cubic CdSe(110)/β-KBiS2(10-14) heterostructure by r2SCAN+rVV10 with HSE06 band edges → valence offset (film less substrate) 0.12 eV
monoclinic V2P3O10 in P2_1/m, no. 11 by r2SCAN+U → net moment 0.00 μB/atom
tetragonal Ag2LiSbSe4 in P-42m, no. 111 by HSE06 → volume 35.6 Å³/atom
monoclinic Hg3Se2S in Cc, no. 9, electrons as charge carriers by HSE06+SOC → highest power factor over relaxation time (300 K) 0.50 ×10¹⁰ W/(m K² s), highest power factor over relaxation time (600 K) 1.8 ×10¹⁰ W/(m K² s), highest power factor over relaxation time (900 K) 3.6 ×10¹⁰ W/(m K² s)
hexagonal AuYSi in P6_3mc, no. 186 by HSE06 → energy of formation -0.91 eV/atom
trigonal Zn7MgO8 in P3m1, no. 156, antisite Mg on the Zn sublattice, 1b site (1/3, 2/3, 0.5), under the growth conditions most favorable for the defect by r2SCAN with HSE06 band edges → formation energy with Fermi level in mid gap 0.10 eV
orthorhombic Cu3Pt3Ni2 in Immm, no. 71 by r2SCAN → mean Bader charge (Ni) 0.26 e, mean Bader charge (Pt) -0.50 e, mean Bader charge (Cu) 0.33 e
LaIrAs2 in R-3m by PBEsol → lowest optical phonon at the zone centre (negative if imaginary) 101.8 cm⁻¹
trigonal Ni2BaRb3F9 in P-3m1, no. 164 by r2SCAN+U shifted to the HSE06 gap → onset of direct absorption at 1 per μm 6.63 eV, theoretical onset above band gap 0.20 eV, onset of direct absorption at 10 per μm 6.71 eV, direct absorption at 589 nm 0.00 per μm, efficiency of an ideal solar cell 0.5 μm thick by direct absorption 0.0 %
monoclinic YKGe2O6 in C2/c, no. 15 by HSE06 → theoretical band gap 5.49 eV
hexagonal PtNbSi in P-62m, no. 189 by r2SCAN → absorption of a small sphere in water (400 to 700 nm) 13 μm²/μm³, absorption of a small sphere in water (700 to 1350 nm) 4.6 μm²/μm³
monoclinic Zn2Ag4La3 in C2/m, no. 12 by r2SCAN → states at the Fermi level per eV per atom of its element (La 5d) 1.26, states at the Fermi level per eV per atom of its element (La 4f) 0.15, states at the Fermi level per eV per atom of its element (Ag 4d) 0.041, states at the Fermi level per eV per atom of its element (Zn 3d) 0.007